First-principles data

When ZnBeO2 in Pna21 is calculated with harmonic phonons in HSE06 (as a correction to r2SCAN's), the upper edge divided by lower edge of the lowest-frequency gap in the HSE06 phonon spectrum (set to 1 without a gap) is 1.4, the E_ZPE from HSE06 phonons is 86.5 meV/atom, the S_vib (298 K, HSE06) is 56.0 J/(mol K) and the CV (298 K, harmonic, HSE06) is 65.6 J/(mol K).
When Cs₃SmSb₂ in #72 is calculated with harmonic phonons in HSE06 (as a correction to r2SCAN's), the upper edge divided by lower edge of the lowest-frequency gap in the HSE06 phonon spectrum (set to 1 without a gap) is 1.2, the E_ZPE from HSE06 phonons is 12.3 meV/atom, the S_vib (298 K, HSE06) is 346.8 J/(mol K) and the CV (298 K, harmonic, HSE06) is 148.2 J/(mol K).
When yttrium orthovanadate (YVO₄) in #141 (element: O) is calculated with harmonic phonons in HSE06 (as a correction to r2SCAN's), the upper edge divided by lower edge of the lowest-frequency gap in the HSE06 phonon spectrum (set to 1 without a gap) is 1.5, the E_ZPE from HSE06 phonons is 73.5 meV/atom, the S_vib (298 K, HSE06) is 114.0 J/(mol K), the CV (298 K, harmonic, HSE06) is 109.8 J/(mol K), the O-projected mean phonon frequency ⟨ω⟩ from HSE06 is 438 cm⁻¹ and the O mean force constant ⟨F⟩ from HSE06 is 252 N/m. When it is measured, the heat capacity is 104 J/(mol K) (single crystal, 300 K).
We ran harmonic phonons in HSE06 (with r2SCAN's Born charges) on CaPd₃O₆ in #65 and found that its upper edge divided by lower edge of the lowest-frequency gap in the HSE06 phonon spectrum (set to 1 without a gap) is 1, its E_ZPE from HSE06 phonons is 75.0 meV/atom, its S_vib (298 K, HSE06) is 159 J/(mol K) and its CV (298 K, harmonic, HSE06) is 180 J/(mol K).
We ran harmonic phonons in HSE06 (as a correction to r2SCAN's) on TiMoRuTe in P4/nmm (element: Te) and found that its upper edge divided by lower edge of the lowest-frequency gap in the HSE06 phonon spectrum (set to 1 without a gap) is 1, its E_ZPE from HSE06 phonons is 35.2 meV/atom, its S_vib (298 K, HSE06) is 118.0 J/(mol K), its CV (298 K, harmonic, HSE06) is 92.4 J/(mol K), its average vibrational frequency of Te (HSE06) is 161 cm⁻¹ and its Te mean force constant ⟨F⟩ from HSE06 is 214 N/m.
We ran harmonic phonons in HSE06 (as a correction to r2SCAN's) on Mg₂ZnO₃ in #71 and found that its upper edge divided by lower edge of the lowest-frequency gap in the HSE06 phonon spectrum (set to 1 without a gap) is 1, its E_ZPE from HSE06 phonons is 66.2 meV/atom, its S_vib (298 K, HSE06) is 100.2 J/(mol K) and its CV (298 K, harmonic, HSE06) is 115.8 J/(mol K).
We ran harmonic phonons in HSE06+D3 (as a correction to r2SCAN+rVV10's) on tellurium dioxide (TeO₂) in #113 (element: O) and found that its upper edge divided by lower edge of the lowest-frequency gap in the HSE06 phonon spectrum (set to 1 without a gap) is 1.04, its E_ZPE from HSE06 phonons is 63.0 meV/atom, its S_vib (298 K, HSE06) is 71.7 J/(mol K), its CV (298 K, harmonic, HSE06) is 57.9 J/(mol K), its O-projected mean phonon frequency ⟨ω⟩ from HSE06 is 419 cm⁻¹ and its O mean force constant ⟨F⟩ from HSE06 is 213 N/m. Experiment gives TeO2 (P41212) a standard entropy of 16.99 cal/(mol K) (298 K) and a heat capacity of 63.9 J/(mol K) (298 K).